Simulation summary

We ran Boltzmann equation in the hybrid HSE06, with Si's mass set to 72.6 on As4 Be1 Si2 Zn1 [#121] (temperature: 300, mass of: Si, mass: 72.6) and found that its average lattice thermal conductivity at 300 K from the Boltzmann transport equation (HSE06, mass of one element changed) is 35.32 W/(m K), its phonon thermal conductivity κ_ph in the best heat-conducting direction at 300 K from HSE06 Boltzmann transport, with the mass of one atomic species altered is 37.90 W/(m K), its smallest principal value of the HSE06 BTE lattice thermal conductivity tensor at 300 K with the mass of one element artificially altered is 30.17 W/(m K), its phonon thermal conductivity anisotropy (highest/lowest direction) at 300 K from the Boltzmann equation in HSE06, with mass substitution on one element is 1.26, its directionally averaged lattice thermal conductivity of the isotopically pure crystal at 300 K from the Boltzmann transport equation using HSE06, with an altered atomic mass for one element is 36.49 W/(m K) and its average phonon linewidth-to-frequency ratio at 300 K from the HSE06 Boltzmann transport equation with the mass of one element altered is 0.40 %.